Formula & Symmetry & Theory & Remark & Result \\
\hline
cubic InAg$_{2}$Ti & F-43m & r2SCAN & - & volume of the unit cell 288.9 Å³; number of formula units Z 4 \\
monoclinic MnMoSb$_{2}$ & P2$_{1}$/m & r2SCAN & - & unit cell volume (8 atoms) 162.7 Å³; volume per atom 20.34 Å³ \\
GdH3 & P63/mmc & PBEsol & - & volume of the unit cell 77.18 Å³; number of atoms in the cell 8 \\
tetragonal RuMnYGe$_{2}$ & I-4m2 & r2SCAN & - & unit-cell volume 174.0 Å³; number of formula units Z 2; volume per atom 17.40 Å³ \\
trigonal Be$_{5}$Hg$_{3}$S$_{5}$Se$_{3}$ & P3m1 & r2SCAN & - & conventional cell volume 309.0 Å³; number of atoms in the cell 16; volume per atom 19.31 Å³ \\
Sr2YScAu4Zn4 & C2/m & r2SCAN & - & unit cell volume 533.3 Å³; number of atoms in the cell 24; volume per atom 22.22 Å³ \\
trigonal HfSn$_{3}$S$_{3}$Se$_{5}$ & P3m1 & r²SCAN+rVV10 & - & volume of the conventional unit cell 298.8 Å³; number of formula units Z 1 \\
Pb3SnS4 & Amm2 & MACE-MPA-0 (machine-learned potential) & - & volume of the unit cell (Z = 2) 431.7 Å³; volume per atom 26.98 Å³ \\
tetragonal Ga$_{4}$NbTiV$_{4}$ & P4/m & HSE06 & - & unit-cell volume (10 atoms) 146.6 Å³; volume per atom 14.66 Å³ \\
Ba2Cu2CS & P-6m2 & r2SCAN & - & unit-cell volume 124.5 Å³; number of atoms in the cell 6 \\
monoclinic C$_{6}$H$_{12}$N$_{2}$S$_{4}$Sn & C2/c & r²SCAN+rVV10 & - & cell volume V (100 atoms) 1192 Å³ \\
hexagonal Ni$_{6}$Mn$_{3}$BaP$_{5}$ & P6$_{3}$/mmc & PBE & - & unit-cell volume 400.8 Å³; number of formula units Z 2 \\
cubic PtO & F-43m & MACE-MPA-0 (machine-learned potential) & - & volume of the unit cell (Z = 4) 118.2 Å³ \\
orthorhombic Ni$_{3}$Pd$_{2}$CoAs$_{3}$ & Amm2 & PBEsol & - & unit cell volume 231.9 Å³; number of atoms in the cell 18 \\
trigonal Ga$_{2}$TeSe & P3m1 & PBE+D3 & - & unit-cell volume 225.4 Å³; number of formula units Z 2 \\
Ca4TlPb3 & P4/mmm & r2SCAN & - & volume of the conventional unit cell 238.1 Å³; number of atoms in the cell 8 \\
tetragonal Ru$_{2}$Mo & I4/mmm & PET-OMat-S (machine-learned potential) & - & cell volume 86.94 Å³; number of formula units Z 2 \\
antiperovskite GaCo$_{3}$N & - & WC & - & volume of the conventional unit cell (5 atoms) 51.23 Å³ \\
beta-Cu$_{3}$Sb & - & r2SCAN & - & volume of the unit cell (Z = 4) 234.9 Å³ \\
tetragonal Pt$_{3}$BaSi & P4mm & r2SCAN & - & unit cell volume (Z = 1) 98.65 Å³; volume per atom 19.73 Å³ \\
tetragonal Bi$_{2}$Ba$_{4}$S & I4/mmm & r2SCAN & - & volume of the conventional unit cell 629.4 Å³; number of atoms in the cell 14 \\
tetragonal AlKS$_{2}$ & I4/mcm & r2SCAN & - & unit cell volume (16 atoms) 368.3 Å³ \\
L12 MnPd3 & Pm-3m & MACE-MPA-0 (machine-learned potential) & - & cell volume (4 atoms) 61.59 Å³ \\
tetragonal Zr$_{2}$Si & I4/mcm & PET-OMAD-S (machine-learned potential) & - & cell volume V 226.1 Å³; number of atoms in the cell 12 \\
tetragonal Pb$_{2}$SnLa & P4/mmm & PBEsol & - & unit cell volume 113.1 Å³; number of atoms in the cell 4; volume per atom 28.27 Å³ \\
monoclinic Ga$_{2}$Pt$_{8}$V & C2/m & r2SCAN & - & unit cell volume 328.9 Å³; number of formula units Z 2 \\
monoclinic VTa$_{2}$Se$_{2}$S$_{4}$ & Cm & r²SCAN+rVV10 & - & cell volume (18 atoms) 363.4 Å³; volume per atom 20.19 Å³ \\
rhombohedral H$_{4}$GeNCl$_{3}$ & R3 & LDA & doubtful: it relaxed to a cell whose proportions differ from the given one's by over 8% & unit cell volume (hexagonal axes, Z = 3) 405.1 Å³ \\
monoclinic GeSiN$_{2}$O & Cc & MACE-MPA-0 (machine-learned potential) & - & unit cell volume (Z = 8) 528.6 Å³ \\
marcasite-type FeSe$_{2}$ & Pnnm & PBEsol & - & unit-cell volume 95.26 Å³; number of formula units Z 2 \\
Cs6Rb3GdTe6 & P1 & PBE & - & cell volume V (16 atoms) 969.8 Å³ \\
tetragonal Mo$_{3}$W$_{5}$ & P-4m2 & HSE06 & - & unit-cell volume 127.2 Å³; number of atoms in the cell 8 \\